Simulation summary

PET-OMAD-S+D3(BJ) (machine-learned potential) gives KAg2InCl6 (R-3) a unit cell volume (hexagonal axes, Z = 3) of 782.9 Å³.